## CoNiCuSn2 in P3m1
r2SCAN results
volume: 16 Å^3/atom

## Sn5GeSi3C3 in Cm, +1% biaxial strain in the (010) plane
PBEsol results
softest optical mode frequency at q = 0 (negative if unstable): 67.77 1/cm

## C4H8Br2CdO4Pb2 in P-1
r²SCAN+rVV10 results
occupation n_1s per H atom: 0.7
H 1s-band center vs. VBM (occupied states): -4.98 eV
occupation n_2p per C atom: 2.7
C 2p-band center vs. VBM (occupied states): -5.20 eV
occupation n_2p per O atom: 4.8
O 2p-band center vs. VBM (occupied states): -3.14 eV

## UMn4Al8 in I4/mmm
r2SCAN results
maximum local magnetic moment: 2.86 μB
saturation magnetisation μ_0M_s: 0.46 T
absolute spin polarisation at the Fermi level: 36 %
energy by which FM order is favored over the best competing order: -58 meV per magnetic atom

## Ag2HfF6 in P-62m, Ta incorporated on the Hf sublattice
r²SCAN with HSE06 band edges results
remark: further charges may be stable
donor level (+/0) above E_v: 3.60 eV

## SiTe in Cm, electrons as charge carriers
HSE06+SOC results
Seebeck coefficient at 900 K and a carrier concentration of 1e+18 cm⁻³: -489 μV K⁻¹
Seebeck coefficient at 900 K and a carrier concentration of 1e+19 cm⁻³: -470 μV K⁻¹
Seebeck coefficient at 900 K and a carrier concentration of 1e+20 cm⁻³: -280 μV K⁻¹
Seebeck coefficient at 900 K and a carrier concentration of 1e+21 cm⁻³: -110 μV K⁻¹

## γ-FeO(OH) in Cmc21
r²SCAN+U+rVV10 results
iron electric field gradient (V_zz): -2.23 ×10²¹ V/m²
EFG asymmetry parameter η at the Fe site: 0.97
hydrogen electric field gradient (V_zz): 2.79 ×10²¹ V/m²
EFG asymmetry parameter η at the H site: 0.01
modulus of the hydrogen nuclear quadrupole coupling e²Qq/h: 0.193 MHz
highest ν_NQR(H): 0.145 MHz

## Ba2Al2Te5 in R-3m
r2SCAN results
ρ: 4.66 g/cc
energy above the convex hull of competing phases: 233 meV per atom
energy of cohesion: 3.59 eV per atom

## amorphous Si0.8Be0.2O1.8 on GaAs
r²SCAN with hybrid band edges results
remark: a learned potential made the glass; this method failed its lab check
conduction-band offset ΔE_c (insulator minus the semiconductor): 4.207 eV
valence-band offset ΔE_v (barrier for holes from the semiconductor into the insulator): 3.854 eV

## C12H10Cl2N4Zn in C2/c
r²SCAN+rVV10 results
modulus of the chlorine nuclear quadrupole coupling e²Qq/h: 20.3 MHz
highest ν_NQR(Cl): 10.2 MHz

## BeHg3S2Se2 in Fmm2, biaxial ε_∥ = -1%, (001) plane
PBEsol results
softest optical mode frequency at q = 0 (negative if unstable): 22.88 1/cm

## NiF3 in R-3
r²SCAN+U results
electron effective mass for density of states calculations: 7.1 m_0
CB effective density of states at 300 K: 4.7e+20 per cm³
energy difference from the first conduction band to the next with the same spin: 0.15 eV
separation between E_c↑ and E_c↓: 0.57 eV
m_h: 7.4 m_0
effective hole mass for density of states calculations: 9.7 m_0